First-principles data

Ti4VN4 in I4/m, #87 by DFT-r2SCAN => quadrupole coupling size (V) 1.85 MHz, highest NQR line (V) 0.397 MHz, field gradient Vzz (N) -0.73 ×10²¹ V/m², field gradient's asymmetry (N) 0.86, quadrupole coupling size (N) 0.362 MHz, highest NQR line (N) 0.349 MHz